DFT results

Task: estimate the r2SCAN result for MoPd9Ag2 [P4/mmm].
Answer: volume of the conventional unit cell (Z = 1) 183.1 Å³ and volume per atom 15.26 Å³

Task: estimate the r²SCAN+rVV10 result for Sc3OCl7 [P3m1].
Answer: volume of the conventional unit cell 253.4 Å³, number of atoms in the cell 11 and volume per atom 23.04 Å³

Q: What does PBE give for MnFeAs2O6 [Cm]?
A: The volume of the conventional unit cell is 267.3 Å³, the number of formula units Z is 2 and the volume per atom is 13.37 Å³.

Task: estimate the HSE06+D3 result for COSe [R3m].
Answer: volume of the conventional unit cell (hexagonal axes) 230.7 Å³ and number of formula units Z 3

Task: estimate the PET-OMat-S (machine-learned potential) result for InAu2Bi [P-1].
Answer: volume of the conventional unit cell 198.3 Å³ and number of atoms in the cell 8

Task: estimate the PBEsol result for Ta2O5 [Cmmm].
Answer: volume of the conventional unit cell (Z = 2) 193.5 Å³ and volume per atom 13.82 Å³

Task: estimate the HSE06 result for CuAl2 [I4/mmm].
Answer: volume of the conventional unit cell (6 atoms) 87.49 Å³

Q: What does r2SCAN give for ordered Cd0.75Zn0.25Se [P-43m]?
A: The volume of the conventional unit cell is 217.6 Å³ and the number of atoms in the cell is 8.

Task: estimate the r2SCAN result for WAl6 [Cmcm].
Answer: volume of the conventional unit cell 468.2 Å³, number of atoms in the cell 28 and volume per atom 16.72 Å³

Q: What does r2SCAN give for W2Ru3Al3 [P-6m2]?
A: The volume of the conventional unit cell is 115.3 Å³ and the number of atoms in the cell is 8.

Task: estimate the TPSS result for LaPdP [P-6m2].
Answer: volume of the conventional unit cell (3 atoms) 63.05 Å³

Task: estimate the r2SCAN result for LaTa2Si2C [P4/mmm].
Answer: volume of the conventional unit cell 105.5 Å³ and number of formula units Z 1

Task: estimate the r2SCAN result for ordered Ba0.5Sr0.5Bi2O6 [C2/m].
Answer: volume of the conventional unit cell (36 atoms) 606.2 Å³

Q: What does r2SCAN give for Ru3RhB6 [P3m1]?
A: The volume of the conventional unit cell (Z = 1) is 94.40 Å³.

Task: estimate the r2SCAN result for ScZn4Ga2 [Cmmm].
Answer: volume of the conventional unit cell 225.3 Å³ and number of atoms in the cell 14

Q: What does RPBE give for rock-salt LiBr [Fm-3m]?
A: The volume of the conventional unit cell (Z = 4) is 176.9 Å³.

Task: estimate the MS-B86bl result for MgCaSTe [Amm2].
Answer: volume of the conventional unit cell (Z = 2) 223.3 Å³

Q: What does LDA give for Ti4Si2CN [P-3m1]?
A: The volume of the conventional unit cell (8 atoms) is 96.91 Å³.

Q: What does PET-OMat-S (machine-learned potential) give for InAl2P3 [C2/m]?
A: The volume of the conventional unit cell (24 atoms) is 552.3 Å³.

Q: What does r²SCAN+rVV10 give for YHCl2 [P6_3/mmc]?
A: The volume of the conventional unit cell (Z = 2) is 155.9 Å³.

Task: estimate the r2SCAN result for Eu3Ga4Ge6 [C2/m].
Answer: volume of the conventional unit cell 1135 Å³ and number of atoms in the cell 52

Q: What does r2SCAN give for Ti8Ta6N11 [R-3m]?
A: The volume of the conventional unit cell (hexagonal axes, 75 atoms) is 816.0 Å³.

Task: estimate the HISS+SOC result for W3Cr5 [P4/mmm].
Answer: volume of the conventional unit cell (8 atoms) 104.2 Å³ and volume per atom 13.03 Å³

Q: What does MACE-MPA-0 (machine-learned potential) give for AuCuSe [Cmcm]?
A: The volume of the conventional unit cell is 252.2 Å³ and the number of atoms in the cell is 12.

Task: estimate the r²SCAN+U result for RbFeCl4 [I-42m].
Answer: volume of the conventional unit cell (12 atoms) 406.4 Å³

Task: estimate the r2SCAN result for Ni4GaSb3 [Pmm2].
Answer: volume of the conventional unit cell 130.3 Å³, number of atoms in the cell 8 and volume per atom 16.29 Å³

Task: estimate the revPBE result for TiTaGe4 [F222].
Answer: volume of the conventional unit cell (Z = 4) 404.4 Å³

Q: What does PET-OMAD-S (machine-learned potential) give for BaPdGaSi2 [I4mm]?
A: The volume of the conventional unit cell (10 atoms) is 201.3 Å³.

Q: What does r2SCAN give for Y12Ga9Ge11 [Amm2]?
A: The volume of the conventional unit cell is 1334 Å³, the number of formula units Z is 2 and the volume per atom is 20.84 Å³.

Task: estimate the r2SCAN result for IrAg7 [Fm-3m].
Answer: volume of the conventional unit cell 535.4 Å³, number of atoms in the cell 32 and volume per atom 16.73 Å³

Q: What does r²SCAN+rVV10 give for B5H9 [I4mm]?
A: The volume of the conventional unit cell is 255.1 Å³, the number of atoms in the cell is 28 and the volume per atom is 9.110 Å³.

Task: estimate the rVV10 result for NpI3 [Cmcm].
Answer: volume of the conventional unit cell (16 atoms) 608.6 Å³